First-principles data

formula & space group & method & remark & result \\
\hline
Sb3Te5 & C2/m & r²SCAN+rVV10 & - & unit cell volume (Z = 4) 1057 Å³ \\
Ag$_7$In & Fm$\bar{3}$m & PBEsol & - & unit cell volume 549.8 Å³; number of formula units Z 4 \\
Ti2GeSi3 & P2/c & PET-OMAD-S (machine-learned potential) & - & unit cell volume 170.5 Å³; number of formula units Z 2 \\
TiNbCu$_3$Al$_3$ & P4mm & PET-OMAD-S (machine-learned potential) & - & unit cell volume 114.8 Å³; number of formula units Z 1 \\
Ag$_2$H$_6$N$_2$IBr & Pm & mBEEF & doubtful: it relaxed to a cell whose proportions differ from the given one's by over 8% & unit cell volume 213.2 Å³; number of formula units Z 1 \\
Sr2Ir4GaGe3 & P-4m2 & r²SCAN & - & unit cell volume 187.6 Å³; number of atoms in the cell 10 \\
LiPuO$_2$ & P2$_1$/c & r²SCAN & - & unit cell volume 229.0 Å³; number of atoms in the cell 16 \\
ScZr2Si & I-4m2 & HSE06 & - & unit cell volume (Z = 2) 160.5 Å³ \\
Zr4CoNi3Si4 & Pm & r²SCAN & - & unit cell volume (12 atoms) 177.5 Å³; volume per atom 14.79 Å³ \\
Pb5ThHf4O15 & R3c & r²SCAN & - & unit cell volume (hexagonal axes, Z = 6) 2244 Å³ \\
K$_2$C$_2$O$_4$·H$_2$O & C2/c & r²SCAN & - & unit cell volume (44 atoms) 556.6 Å³ \\
CsCrH$_3$ & P3$_1$21 & r²SCAN & - & unit cell volume 238.7 Å³; number of formula units Z 3; volume per atom 15.91 Å³ \\
CdHf$_2$Zr$_2$N$_3$ & P6$_3$/mmc & r²SCAN & - & unit cell volume 230.4 Å³; number of atoms in the cell 16 \\
Cs$_4$BeSb$_2$ & R$\bar{3}$m & MACE-MPA-0 (machine-learned potential) & - & unit cell volume (hexagonal axes, 21 atoms) 1039 Å³; volume per atom 49.45 Å³ \\
Sc$_4$Ir$_3$Ag & R$\bar{3}$m & PET-OMat-S (machine-learned potential) & - & unit cell volume (hexagonal axes, 24 atoms) 421.8 Å³ \\
Ca$_2$CrP$_3$ & P$\bar{1}$ & PBEsol & - & unit cell volume 229.9 Å³; number of atoms in the cell 12; volume per atom 19.15 Å³ \\
ScMgMo & P4/nmm & r²SCAN & - & unit cell volume (Z = 2) 121.9 Å³; volume per atom 20.31 Å³ \\
Ba$_2$SrGa$_3$ & P$\bar{1}$ & PBEsol & - & unit cell volume 429.0 Å³; number of formula units Z 2 \\
NaIO$_4$ & P2$_1$2$_1$2 & r²SCAN & - & unit cell volume (12 atoms) 150.2 Å³; volume per atom 12.52 Å³ \\
AgPb$_3$BiTe$_5$ & R3m & r²SCAN+rVV10 & - & unit cell volume (hexagonal axes) 966.6 Å³; number of atoms in the cell 30 \\
Cu$_2$InGaSe$_4$ & I$\bar{4}$ & PBEsol & - & unit cell volume 386.8 Å³; number of atoms in the cell 16 \\
SnSO$_3$ & P2$_1$/m & TPSS & - & unit cell volume (Z = 2) 158.9 Å³; volume per atom 15.89 Å³ \\
InO & I4/mmm & r²SCAN & - & unit cell volume 146.4 Å³; number of atoms in the cell 8 \\
AlSbTe$_3$ & P2$_1$/m & r²SCAN+rVV10 & - & unit cell volume 354.7 Å³; number of formula units Z 2 \\
BaMnSiO4 & P63 & PBE & - & unit cell volume 221.1 Å³; number of formula units Z 2 \\
LaGdCoAlO$_6$ & Pm & r²SCAN+U & - & unit cell volume 215.0 Å³; number of atoms in the cell 20 \\
TaNbN2 & P-3m1 & PBE & - & unit cell volume 174.6 Å³; number of atoms in the cell 16 \\
LuAl$_2$N$_3$ & Imm2 & r²SCAN & - & unit cell volume (Z = 2) 146.7 Å³ \\
Cs$_3$NbSe$_3$Te & R3m & LDA & - & unit cell volume (hexagonal axes, 24 atoms) 891.7 Å³; volume per atom 37.15 Å³ \\
ZrTi$_2$Zn$_2$Sn$_2$ & Fmmm & PBE & - & unit cell volume (28 atoms) 524.6 Å³ \\
InGa$_3$P$_4$ & Pmm2 & GFN1-xTB (tight binding) & - & unit cell volume 185.0 Å³; number of formula units Z 1 \\
K3Ce2TiS6 & C2/m & r²SCAN+rVV10 & - & unit cell volume 617.3 Å³; number of formula units Z 2 \\